Simulation summary

Q: What does HSE06+D3(BJ) give for Hf2TiSe6 (R-3)?
A: The conventional cell volume (hexagonal axes, 27 atoms) is 610.0 Å³.